First-principles data

r2SCAN+U run on Mo3 Na1 O8 (C2/m, no. 12) finished: distance to the next valence band of its spin = 0.12 eV
r2SCAN+rVV10 run on S4 Tl3 U1 (Cmmm, no. 65) finished: distance to the next valence band of its spin = 0.21 eV
r2SCAN+U run on Mg2MnSbO6 (P1) finished: distance to the next valence band of its spin = 0.94 eV
r2SCAN+rVV10 run on C8H22CeCl3O3 (P-1, no. 2) finished: distance to the next valence band of its spin = 0.02 eV, distance to the valence top of the other spin = 2.60 eV
r2SCAN meta-GGA run on Lu4 Mn1 S7 (Cm, no. 8) finished: distance to the next valence band of its spin = 0.02 eV
r2SCAN+rVV10 run on K2MnZr2Se6 (C2/m) finished: distance to the next valence band of its spin = 0.05 eV
r2SCAN meta-GGA run on Fe1 S2 Tl1 (C2/m, no. 12) finished: distance to the next valence band of its spin = 0.06 eV
r2SCAN meta-GGA run on Ag1 Mg2 O6 Pu1 (R3, no. 146) finished: distance to the next valence band of its spin = 0.03 eV
r2SCAN+U run on Ca2CoNbO6 (P21/m) finished: distance to the next valence band of its spin = 0.00 eV
r2SCAN+U+rVV10 run on KCdFeCl5 (C2/c) finished: distance to the next valence band of its spin = 0.00 eV
r2SCAN meta-GGA run on Cu5 O8 Zn1 (F-43m, no. 216) finished: distance to the next valence band of its spin = 0.05 eV
r2SCAN meta-GGA run on BiCdIrO6 (P-31c) finished: distance to the next valence band of its spin = 0.03 eV
r2SCAN+U+rVV10 run on Br9 Cs3 Rb1 V2 (C2/m, no. 12) finished: distance to the next valence band of its spin = 0.46 eV
r2SCAN+U run on CrTa2O5N (Pmn21) finished: distance to the next valence band of its spin = 0.01 eV
r2SCAN+U run on Mn1 O6 Pt3 (Cmmm, no. 65) finished: distance to the next valence band of its spin = 0.46 eV
r2SCAN meta-GGA run on CaIrTeO6 (P-31c) finished: distance to the next valence band of its spin = 0.16 eV
r2SCAN+U+rVV10 run on Cl1 Fe1 O7 Te3 (P21/c, no. 14) finished: distance to the next valence band of its spin = 0.00 eV
r2SCAN meta-GGA run on Ce1 F1 Se1 (P4/nmm, no. 129) finished: distance to the next valence band of its spin = 1.00 eV
r2SCAN meta-GGA run on Ba2 Cu2 Nd2 O11 Ti2 (P4/mmm, no. 123) finished: distance to the next valence band of its spin = 0.00 eV
r2SCAN meta-GGA run on Na2BaNpF8 (I-4m2) finished: distance to the next valence band of its spin = 0.00 eV, distance to the valence top of the other spin = 2.58 eV
r2SCAN meta-GGA run on Cs3 H9 Mn2 (P63/mmc, no. 194) finished: distance to the next valence band of its spin = 0.00 eV
r2SCAN+U run on F6 Sc1 V1 (Fm-3m, no. 225) finished: distance to the next valence band of its spin = 0.01 eV
r2SCAN+rVV10 run on Cr1 Np2 Rb3 S6 (C2/m, no. 12) finished: distance to the next valence band of its spin = 0.07 eV
r2SCAN meta-GGA run on CaZn2(O2)(PO4)2 (C2/c) finished: distance to the next valence band of its spin = 0.00 eV